When Fm-3m K2SiF6(110) on P21/c La2Si2O7(011) is calculated with r²SCAN+rVV10, the work of separation is 0.81 J/m², the shortest distance across is 2.59 Å and the interface dipole is 1.69 eV.